First-principles data

According to HSE06, of the electrons alone, at long wavelengths, Ca₂(CN₂)F₂ (C2/m) has a linear birefringence of 0.243 and a real part of the refractive index of 1.556.
According to r²SCAN, averaged at 300 K, Ca2MnZnSb2F2 (R3m) has a direction-averaged hole mass of 0.56 m₀.
According to DFT-PBEsol, CsCl-type MgAu (-0.8% axial strain in the [001] direction) has a bulk resistivity × MFP, basal plane of 8.730 10⁻¹⁶ Ω m², a ρ × λ parallel to the c axis of 8.761 10⁻¹⁶ Ω m², an elastic strain energy of -0.230 meV atom⁻¹ and a uniaxial stress (tension positive) of 0.274 GPa.
At the DFT-r2SCAN level, NiFe₂VO₆ (P2₁) shows a ΔE_f of -1.84 eV atom⁻¹.